Calculated properties

formula & symmetry & case & functional & formation energy with Fermi level in mid gap [eV] \\
\hline
BaGaHSn & P3m1 & chromium substitutional on gallium, Δμ from equilibrium with the host's decomposition products & r2SCAN with HSE06 band edges & 1.10 \\